ScSe2 [C2/m]
functional: r²SCAN
vibrational contribution to the free energy at 50 K: 28 meV atom⁻¹
vibrational contribution to the free energy at 100 K: 24 meV atom⁻¹
vibrational contribution to the free energy at 200 K: 3 meV atom⁻¹
vibrational contribution to the free energy at 298 K: -28 meV atom⁻¹
vibrational contribution to the free energy at 600 K: -169 meV atom⁻¹
vibrational contribution to the free energy at 1000 K: -415 meV atom⁻¹

Y3MnInS7 [P6_3]
functional: r²SCAN
vibrational contribution to the free energy at 50 K: 35 meV atom⁻¹
vibrational contribution to the free energy at 100 K: 32 meV atom⁻¹
vibrational contribution to the free energy at 200 K: 14 meV atom⁻¹
vibrational contribution to the free energy at 298 K: -13 meV atom⁻¹
vibrational contribution to the free energy at 600 K: -140 meV atom⁻¹
vibrational contribution to the free energy at 1000 K: -367 meV atom⁻¹

AgZn2GaTe4 [I-42m]
functional: r2SCAN+rVV10
vibrational contribution to the free energy at 50 K: 21 meV atom⁻¹
vibrational contribution to the free energy at 100 K: 15 meV atom⁻¹
vibrational contribution to the free energy at 200 K: -13 meV atom⁻¹
vibrational contribution to the free energy at 298 K: -51 meV atom⁻¹
vibrational contribution to the free energy at 600 K: -214 meV atom⁻¹
vibrational contribution to the free energy at 1000 K: -489 meV atom⁻¹

LiSrSbS3 [P2_1/c]
functional: r²SCAN
vibrational contribution to the free energy at 50 K: 33 meV atom⁻¹
vibrational contribution to the free energy at 100 K: 29 meV atom⁻¹
vibrational contribution to the free energy at 200 K: 10 meV atom⁻¹
vibrational contribution to the free energy at 298 K: -19 meV atom⁻¹
vibrational contribution to the free energy at 600 K: -152 meV atom⁻¹
vibrational contribution to the free energy at 1000 K: -386 meV atom⁻¹

Mg6ZnMnO8 [P4/mmm]
functional: r2SCAN+U
vibrational contribution to the free energy at 50 K: 67 meV atom⁻¹
vibrational contribution to the free energy at 100 K: 66 meV atom⁻¹
vibrational contribution to the free energy at 200 K: 61 meV atom⁻¹
vibrational contribution to the free energy at 298 K: 48 meV atom⁻¹
vibrational contribution to the free energy at 600 K: -28 meV atom⁻¹
vibrational contribution to the free energy at 1000 K: -184 meV atom⁻¹

W5Si3 [I4/mcm]
functional: r²SCAN
vibrational contribution to the free energy at 50 K: 41 meV atom⁻¹
vibrational contribution to the free energy at 100 K: 38 meV atom⁻¹
vibrational contribution to the free energy at 200 K: 22 meV atom⁻¹
vibrational contribution to the free energy at 298 K: -3 meV atom⁻¹
vibrational contribution to the free energy at 600 K: -121 meV atom⁻¹
vibrational contribution to the free energy at 1000 K: -337 meV atom⁻¹

Ni(SCN)2 [C2/m]
functional: r2SCAN+rVV10
vibrational contribution to the free energy at 50 K: 91 meV atom⁻¹
vibrational contribution to the free energy at 100 K: 89 meV atom⁻¹
vibrational contribution to the free energy at 200 K: 79 meV atom⁻¹
vibrational contribution to the free energy at 298 K: 61 meV atom⁻¹
vibrational contribution to the free energy at 600 K: -27 meV atom⁻¹
vibrational contribution to the free energy at 1000 K: -196 meV atom⁻¹

Ba2SrY2Cu2PtO10 [C2/m]
functional: r²SCAN
vibrational contribution to the free energy at 50 K: 54 meV atom⁻¹
vibrational contribution to the free energy at 100 K: 52 meV atom⁻¹
vibrational contribution to the free energy at 200 K: 40 meV atom⁻¹
vibrational contribution to the free energy at 298 K: 20 meV atom⁻¹
vibrational contribution to the free energy at 600 K: -81 meV atom⁻¹
vibrational contribution to the free energy at 1000 K: -271 meV atom⁻¹

AuIn5Se8 [F-43m]
functional: r2SCAN+rVV10
vibrational contribution to the free energy at 50 K: 22 meV atom⁻¹
vibrational contribution to the free energy at 100 K: 15 meV atom⁻¹
vibrational contribution to the free energy at 200 K: -12 meV atom⁻¹
vibrational contribution to the free energy at 298 K: -50 meV atom⁻¹
vibrational contribution to the free energy at 600 K: -212 meV atom⁻¹
vibrational contribution to the free energy at 1000 K: -486 meV atom⁻¹

LiTl3F6 [Fm-3m]
functional: r²SCAN
vibrational contribution to the free energy at 50 K: 31 meV atom⁻¹
vibrational contribution to the free energy at 100 K: 25 meV atom⁻¹
vibrational contribution to the free energy at 200 K: 0.0 meV atom⁻¹
vibrational contribution to the free energy at 298 K: -34 meV atom⁻¹
vibrational contribution to the free energy at 600 K: -183 meV atom⁻¹
vibrational contribution to the free energy at 1000 K: -439 meV atom⁻¹

Sr3Mg2Cu2P4 [P-3m1]
functional: r²SCAN
vibrational contribution to the free energy at 50 K: 35 meV atom⁻¹
vibrational contribution to the free energy at 100 K: 32 meV atom⁻¹
vibrational contribution to the free energy at 200 K: 16 meV atom⁻¹
vibrational contribution to the free energy at 298 K: -11 meV atom⁻¹
vibrational contribution to the free energy at 600 K: -136 meV atom⁻¹
vibrational contribution to the free energy at 1000 K: -360 meV atom⁻¹

NaPb2IO6 [P2_1/c]
functional: r²SCAN
vibrational contribution to the free energy at 50 K: 55 meV atom⁻¹
vibrational contribution to the free energy at 100 K: 52 meV atom⁻¹
vibrational contribution to the free energy at 200 K: 36 meV atom⁻¹
vibrational contribution to the free energy at 298 K: 12 meV atom⁻¹
vibrational contribution to the free energy at 600 K: -98 meV atom⁻¹
vibrational contribution to the free energy at 1000 K: -301 meV atom⁻¹